compound & symmetry & system & theory & result \\
\hline
rubidium samarium oxide RbSmO2 & #166 & under uniaxial strain of +1.5% in the [0001] direction, other dimensions fixed & MACE-MPA-0 (machine-learned potential) & energy relative to the unstrained cell 1.484 meV/atom; uniaxial stress, positive in tension 1.683 GPa \\
ordered Mg0.5Cd0.5Se & #115 & (001) biaxial strain, ε = -2.4% & GGA-PBEsol & energy relative to the unstrained cell 4.422 meV/atom; mean in-plane stress, positive in tension -1.089 GPa \\
ordered PtS1.6Se0.4 & #164 & +2% [1-100] uniaxial strain & rev-vdW-DF2 & energy relative to the unstrained cell 3.405 meV/atom; uniaxial stress, positive in tension 2.992 GPa \\
ZrSiC2 & #156 & (0001) biaxial strain, ε = +2.4% & AM05 & energy relative to the unstrained cell 8.932 meV/atom; mean in-plane stress, positive in tension 4.571 GPa \\